DFT results

Formula & Symmetry & Method & Result \\
\hline
Ag$_3$Cu$_2$Pd$_3$ & Immm & r²SCAN & Pd 4d PDOS at E$_F$ (states/eV/Pd atom) 0.20; Cu 3d PDOS at E$_F$ (states/eV/Cu atom) 0.080; Ag 4d PDOS at E$_F$ (states/eV/Ag atom) 0.045 \\
Ti6NbAl5 & Cmmm & r²SCAN & Ti 3d PDOS at E$_F$ (states/eV/Ti atom) 1.25; Nb 4d PDOS at E$_F$ (states/eV/Nb atom) 0.46; Al 3p PDOS at E$_F$ (states/eV/Al atom) 0.13 \\